Within DFT (r2SCAN), triclinic LiBa4Ge2ON5 in No. 2 is found to have a cell volume (26 atoms) of 476.8 Å³.
Within SevenNet-0 (machine-learned potential), lautite (CuAsS) is found to have a cell volume of 238.1 Å³ and a number of formula units Z of 4.
HfMnRhFe in F-43m was studied in DFT (PBEsol), where its cell volume (16 atoms) equals 224.8 Å³.
Within PET-OMat-S (machine-learned potential), Mo2CoB2 in Immm is found to have a cell volume of 102.4 Å³ and a number of atoms in the cell of 10.
monoclinic Na2CuAg3Cl6 in No. 5 was studied in DFT (PBEsol), where its cell volume (Z = 2) equals 600.1 Å³.
orthorhombic Ga5AlSb6 in No. 21 was studied in DFT (r2SCAN), where its cell volume (Z = 2) equals 694.5 Å³ and its volume per atom equals 28.94 Å³.
rock-salt gallium(III) nitride in No. 225 was studied in DFT (PBEsol), where its cell volume (8 atoms) equals 75.29 Å³ and its volume per atom equals 9.412 Å³.
tetragonal Mg2Rh2Si in No. 127 was studied in DFT (r2SCAN), where its cell volume equals 159.3 Å³, its number of formula units Z equals 2 and its volume per atom equals 15.93 Å³.
ZrTaSiGe in Pmmm was studied in DFT (PBE), where its cell volume equals 70.31 Å³ and its number of atoms in the cell equals 4.
Within OFR2, tetragonal MoIrPt in No. 107 is found to have a cell volume of 88.81 Å³, a number of atoms in the cell of 6 and a volume per atom of 14.80 Å³.
cubic Ir2AlGa in No. 225 was studied in hybrid DFT (HSE06), where its cell volume equals 217.3 Å³ and its number of atoms in the cell equals 16.
Within DFT (r2SCAN), monoclinic CrMn5Ru2 in No. 5 is found to have a cell volume (Z = 2) of 219.5 Å³ and a volume per atom of 13.72 Å³.
orthorhombic PdSn4 in No. 68 was studied in DFT (r2SCAN), where its cell volume (Z = 4) equals 483.6 Å³ and its volume per atom equals 24.18 Å³.
tetragonal sodium tetrahydroborate (NaBH4) in No. 137 was studied in BEEF-vdW, where its cell volume equals 111.6 Å³ and its number of atoms in the cell equals 12.
Within DFT (r2SCAN), hR24-WB3 in R-3m is found to have a cell volume (hexagonal axes) of 219.3 Å³ and a number of formula units Z of 6.
orthorhombic BaCu2GeSe4 in No. 23 was studied in rev-vdW-DF2, where its cell volume (16 atoms) equals 423.6 Å³ and its volume per atom equals 26.47 Å³.
Within DFT (PBEsol), hexagonal Sr2PdAl3 in No. 187 is found to have a cell volume of 153.9 Å³, a number of atoms in the cell of 6 and a volume per atom of 25.65 Å³.
Within r2SCAN+rVV10, anti-Th3P4-type La4Sb3 is found to have a cell volume (28 atoms) of 905.5 Å³ and a volume per atom of 32.34 Å³.
Within DFT (PBEsol), Cd2AlPN4 in Pmn21 is found to have a cell volume of 191.5 Å³ and a number of atoms in the cell of 16.
Within hybrid DFT (HSE06), rhombohedral Li2SiTeO6 in No. 146 is found to have a cell volume (hexagonal axes, Z = 3) of 296.6 Å³ and a volume per atom of 9.886 Å³.
trigonal tin(II) chloride (SnCl2) in No. 157 was studied in r2SCAN+rVV10, where its cell volume (9 atoms) equals 234.1 Å³.
tetragonal Sr2FeO2Cl2 in No. 139 was studied in DFT (r2SCAN), where its cell volume equals 251.0 Å³ and its number of formula units Z equals 2.
orthorhombic MoSi2O5(AsO4) in No. 37 was studied in r2SCAN+U, where its cell volume equals 1378 Å³ and its number of formula units Z equals 8.
trigonal NaCaYF6 in No. 143 was studied in DFT (r2SCAN), where its cell volume equals 109.0 Å³ and its number of atoms in the cell equals 9.
Within BEEF-vdW, rhombohedral Sc2GaAl3 in No. 166 is found to have a cell volume (hexagonal axes, 18 atoms) of 322.2 Å³ and a volume per atom of 17.90 Å³.
orthorhombic In3AlP2Sb2 in No. 42 was studied in DFT (r2SCAN), where its cell volume (32 atoms) equals 917.8 Å³ and its volume per atom equals 28.68 Å³.
trigonal BaMoSbO6 in No. 163 was studied in DFT (PBEsol), where its cell volume (18 atoms) equals 279.0 Å³.
Within SevenNet-l3i5 (machine-learned potential), orthorhombic NiCu in No. 65 is found to have a cell volume of 45.06 Å³ and a number of atoms in the cell of 4.
Within PBEsol+U, rhombohedral calcium hafnate (CaHfO3) in No. 148 is found to have a cell volume (hexagonal axes, 30 atoms) of 399.3 Å³.
Within PBEsol+D3(BJ), orthorhombic Cs2Rb2TeHI in No. 44 is found to have a cell volume of 551.5 Å³ and a number of formula units Z of 2.
alpha-quartz SiO2 in P3121 was studied in non-SCC DFTB (tight binding), where its cell volume equals 110.6 Å³ and its number of formula units Z equals 3.
Within MACE-MPA-0 (machine-learned potential), CuAu-type NaBi is found to have a cell volume (Z = 1) of 58.77 Å³.